trigonal RbAgPbF₆ [#149] | SevenNet-0 (machine-learned potential) | wavenumber of the lowest-lying optical phonon at the Brillouin zone centre (negative if imaginary): 22.23 1/cm
La6Te4SO [C2/m], at 4 GPa | DFT-PBEsol | wavenumber of the lowest-lying optical phonon at the Brillouin zone centre (negative if imaginary): 52.45 1/cm
monoclinic FrAg₂CuTe₂ [#12] | DFT-PBEsol | wavenumber of the lowest-lying optical phonon at the Brillouin zone centre (negative if imaginary): 34.10 1/cm
orthorhombic AgNi₃Al₄ [#65] | SevenNet-l3i5 (machine-learned potential) (remark: doubtful: it relaxed to a cell whose proportions differ from the given one's by over 8%) | wavenumber of the lowest-lying optical phonon at the Brillouin zone centre (negative if imaginary): 57.86 1/cm
TlSiS3 [P-31m], +1.5% biaxial strain in the (0001) plane | PET-OMAD-S+D3(BJ) (machine-learned potential) | wavenumber of the lowest-lying optical phonon at the Brillouin zone centre (negative if imaginary): 28.73 1/cm
Si5C [P3m1], +0.8% biaxial strain in the (0001) plane | DFT-HSE06 | wavenumber of the lowest-lying optical phonon at the Brillouin zone centre (negative if imaginary): 108.8 1/cm
ScZrRhCu [F-43m] | DFT-r2SCAN | wavenumber of the lowest-lying optical phonon at the Brillouin zone centre (negative if imaginary): 80.71 1/cm
rhombohedral SrY₂Al₉ [#166] | DFT-PBEsol | wavenumber of the lowest-lying optical phonon at the Brillouin zone centre (negative if imaginary): 100.9 1/cm | phonon-limited basal-plane resistivity at room temperature: 27.71 μΩ·cm | c-axis electron-phonon resistivity at room temperature: 34.76 μΩ·cm | electron-phonon coupling strength λ: 0.316 | 300 K electron mean free path: 7.698 nm
GaAl3N3As [Pm], +1.6% uniaxial strain along [100] | PET-OMat-S (machine-learned potential) | wavenumber of the lowest-lying optical phonon at the Brillouin zone centre (negative if imaginary): 105.7 1/cm
cubic Mg₂GeO₄ [#227], under uniaxial strain of +3% in the [001] direction, other dimensions fixed | BLYP | wavenumber of the lowest-lying optical phonon at the Brillouin zone centre (negative if imaginary): 175.1 1/cm
cubic Zr₃TiO₈ [#215], under biaxial strain of -1.6% in the (001) plane | DFT-r2SCAN | wavenumber of the lowest-lying optical phonon at the Brillouin zone centre (negative if imaginary): 137.7 1/cm | mean clamped-ion dielectric constant: 5.324 | polarization-averaged long-wavelength refractive index: 2.308 | extraordinary minus ordinary refractive index: -0.011
Pd3Ni5 [P4/mmm] | EAM (force field) | wavenumber of the lowest-lying optical phonon at the Brillouin zone centre (negative if imaginary): 63.18 1/cm